First-principles data

C₄H₆CdClN₃O₃S (P1̄, no. 2) by r²SCAN+rVV10 shifted to the HSE06 gap => n (λ = 589 nm, E at 25° to c) 1.64, refractive index for 589 nm light polarised at an angle of 16° to the b-axis 1.77, refractive index n at 39° from [100] (λ = 589 nm) 1.78